First-principles data

When Zn2SnSiSb4 (I-4) is calculated with DFT (PBEsol), the calculated band gap is 0.21 eV. We ran hybrid DFT (HSE06) on K<sub>6</sub>O<sub>2</sub>S (C2/m) and found that its calculated band gap is 1.79 eV. When CuHfP<sub>2</sub>(101) (P4/nmm) (9.9 Å film) is calculated with HSEsol, the calculated band gap is 0.00 eV. When RuRh<sub>2</sub> (Immm) is calculated with DFT (r2SCAN), the calculated band gap is 0.00 eV.